Simulation summary

Sc3MgRu2 in P4/mmm by r2SCAN meta-GGA => electron–phonon coupling constant times mean square phonon energy 120 meV², ω_log (r2SCAN, with any SOC correction) 18.5 meV
2H-WS2 in P63/mmc, Ru interstitial by r²SCAN+rVV10 with HSE06 band edges => (2+/+) level relative to the valence band maximum 0.19 eV, (2+/+) level's depth below the conduction band minimum 1.38 eV, (+/0) level relative to the valence band maximum 0.39 eV, donor ionization energy (+/0) 1.19 eV, acceptor ionization energy (0/-) 0.82 eV, (0/-) level's depth below the conduction band minimum 0.76 eV
rhombohedral Pd6La2P in R-3m by r2SCAN meta-GGA => compression modulus 125 GPa
CdCl2-type CdBr2 by GW (G₀W₀@r²SCAN) => computed minimum vertical gap between the valence and conduction bands 5.02 eV, VBM quasiparticle weight Z 0.79, spectral weight of the quasiparticle peak at the CBM 0.83, computed band-gap energy (incl. SOC) 4.73 eV, computed lowest direct energy gap with spin–orbit effects 4.86 eV; vs measured: band gap 4.5 eV
rhombohedral Cd4RbP2As in R-3m by DFT (PBEsol) => mean atomic volume 25.2 Å^3/atom
Sc2Ni2Sn in P4/mbm, (201) surface, ending in Ni over Sc by r2SCAN meta-GGA => surface energy γ 1.34 J/m²
orthorhombic BaSbO4B in Pnma, La dopant on a Ba site by r²SCAN with HSE06 band edges => zero-phonon transition energy for hole capture by the q = -1 defect 3.45 eV, dFC (hole capture, initial charge state -1) 0.95 eV, average phonon energy for hole capture in charge state -1 49 meV, HR factor S, lower limit (h⁺ capture, charge state -1) 19.5, classical barrier for nonradiative hole capture in charge state -1 1.63 eV, PL peak position for radiative hole capture by the -1 charge state 2.49 eV
rhombohedral CuGePS in R3m, Sb dopant on a Ge site by r²SCAN with HSE06 band edges => unpaired-electron count n_unp at a net charge of +1 0.00, unpaired-electron count n_unp at a net charge of 0 1
monoclinic Sr3Ge2N2 in P21/m, electron carriers by HSE06 + SOC => thermopower S with 1e+18 carriers/cm³ at room temperature -3 uV/K, thermopower S with 1e+19 carriers/cm³ at room temperature -3 uV/K, thermopower S with 1e+20 carriers/cm³ at room temperature -2 uV/K, thermopower S with 1e+21 carriers/cm³ at room temperature -2 uV/K
rhombohedral C3H12GaN in R3m, at 2 GPa by rVV10 (remark: without LO-TO splitting) => highest Γ-point phonon frequency 3054 cm⁻¹
tetragonal Pd6Si in P4/mmm, at 6 GPa by DFT-LDA => average DOS within approximately ±0.2 eV of the Fermi level 0.578 states/eV per atom
monoclinic LuSbI6 in C2 by r²SCAN+rVV10 => hole DOS mass mdh 3.1 m0, 300 K effective density of valence-band states NV 1.4e+20 cm⁻³, energy spacing of the two uppermost valence bands 0.32 eV
triclinic VLiI4 in P-1 by r²SCAN+U+rVV10 => mean atomic volume 32.0 Å^3/atom
fluorite CaF2, La dopant on a Ca site paired with a H interstitial by HSE06 hybrid DFT (remark: La_Ca–H_i(+2) is lower with its parts further apart; shallow levels aren't counted) => highest thermodynamically stable charge state 2 e
orthorhombic Nb3Zr in Immm by r2SCAN meta-GGA => PDOS(EF) of zirconium 4d orbitals per eV per atom of Zr 1.13, PDOS(EF) of niobium 4d orbitals per eV per atom of Nb 1.34
tetragonal Rh4NiLa2Sb3 in P-4m2 by r2SCAN meta-GGA => local magnetic moment on Ni 0.75 μB